DFT results

| Crystal | Symmetry | System | Theory | Remark | Formation energy with Fermi level in mid gap [eV] |
|---|---|---|---|---|---|
| PmPr2Cs3S6 | C2/m | magnesium substituting for praseodymium (Mg_Pr), growth conditions most conducive to defect formation | r2SCAN+rVV10 with HSE06 band edges | further charges may be stable | 1.04 |